Simulation summary

We ran r2SCAN+rVV10 on rhombohedral BiNa<sub>2</sub>CsCl<sub>6</sub> [R3] and found that its Cs 5p electron count per atom (filled states) is 6.0, its occupied Cs 5p band center relative to the valence band maximum is -6.08 eV, its Bi 6s electron count per atom (filled states) is 2.0, its occupied Bi 6s band center relative to the valence band maximum is -8.64 eV, its Bi 6p electron count per atom (filled states) is 1.8 and its Cl 3p electron count per atom (filled states) is 5.6.
When orthorhombic Ga<sub>5</sub>Pd<sub>3</sub>Y<sub>2</sub> [Cmc2<sub>1</sub>] is calculated with DFT (r2SCAN), the Ga 4p electron count per atom (filled states) is 2.1 and the Ga 4p-band center vs. E<sub>F</sub> (occupied states) is -3.02 eV.
When CH6MnN10 [P21/c] is calculated with r2SCAN+rVV10, the H 1s electron count per atom (filled states) is 0.5 and the occupied H 1s band center relative to the valence band maximum is -7.12 eV.
When La7Br12Cl [R-3] is calculated with r2SCAN+rVV10, the Cl 3p electron count per atom (filled states) is 4.8 and the occupied Cl 3p band center relative to the valence band maximum is -7.85 eV.
When monoclinic InAg<sub>2</sub>LaF<sub>8</sub> [P2/m] is calculated with DFT (r2SCAN), the Ag 4d electron count per atom (filled states) is 10, the occupied Ag 4d band center relative to the valence band maximum is -0.54 eV, the La 5d electron count per atom (filled states) is 0.9, the occupied La 5d band center relative to the valence band maximum is -4.71 eV, the La 4f electron count per atom (filled states) is 0.2 and the occupied La 4f band center relative to the valence band maximum is -3.84 eV.
We ran DFT (r2SCAN) on rhombohedral Ag<sub>4</sub>Y<sub>3</sub>AsS<sub>8</sub> [R-3m] and found that its S 3p electron count per atom (filled states) is 4.8 and its occupied S 3p band center relative to the valence band maximum is -2.72 eV.
When triclinic C<sub>15</sub>H<sub>9</sub>F<sub>5</sub>N<sub>2</sub>O<sub>2</sub>SSe [P-1] is calculated with r2SCAN+rVV10, the C 2p electron count per atom (filled states) is 2.8, the occupied C 2p band center relative to the valence band maximum is -5.07 eV, the H 1s electron count per atom (filled states) is 0.7, the occupied H 1s band center relative to the valence band maximum is -6.22 eV, the O 2p electron count per atom (filled states) is 4.4 and the occupied O 2p band center relative to the valence band maximum is -3.93 eV.
We ran DFT (r2SCAN) on Hf3SnC2 [P63/mmc] and found that its Hf 5d electron count per atom (filled states) is 2.9, its Sn 5s electron count per atom (filled states) is 1.4, its Sn 5s-band center vs. E<sub>F</sub> (occupied states) is -7.92 eV, its Sn 5p electron count per atom (filled states) is 2.8, its Sn 5p-band center vs. E<sub>F</sub> (occupied states) is -3.44 eV and its C 2p electron count per atom (filled states) is 3.3.
When monoclinic IrCaO<sub>4</sub> [P2<sub>1</sub>] is calculated with DFT (r2SCAN), the Ir 5d electron count per atom (filled states) is 6.1, the Ir 5d-band center vs. E<sub>F</sub> (occupied states) is -5.00 eV, the O 2p electron count per atom (filled states) is 4.9 and the O 2p-band center vs. E<sub>F</sub> (occupied states) is -3.39 eV.
When orthorhombic AuCu<sub>2</sub>Ni [Pmmm] is calculated with DFT (r2SCAN), the Ni 3d electron count per atom (filled states) is 9.0, the Ni 3d-band center vs. E<sub>F</sub> (occupied states) is -1.20 eV, the Cu 3d electron count per atom (filled states) is 9.8, the Cu 3d-band center vs. E<sub>F</sub> (occupied states) is -2.62 eV, the Au 5d electron count per atom (filled states) is 9.7 and the Au 5d-band center vs. E<sub>F</sub> (occupied states) is -4.92 eV.
When monoclinic Ga<sub>2</sub>CuSc<sub>2</sub> [C2/m] is calculated with DFT (r2SCAN), the Ga 4p electron count per atom (filled states) is 2.7 and the Ga 4p-band center vs. E<sub>F</sub> (occupied states) is -2.35 eV.
When tetragonal In<sub>4</sub>ZnTi<sub>5</sub> [P4/mmm] is calculated with DFT (r2SCAN), the Ti 3d electron count per atom (filled states) is 3.0, the Ti 3d-band center vs. E<sub>F</sub> (occupied states) is -1.39 eV, the Zn 3d electron count per atom (filled states) is 9.9, the Zn 3d-band center vs. E<sub>F</sub> (occupied states) is -7.35 eV, the In 5s electron count per atom (filled states) is 1.1 and the In 5s-band center vs. E<sub>F</sub> (occupied states) is -6.36 eV.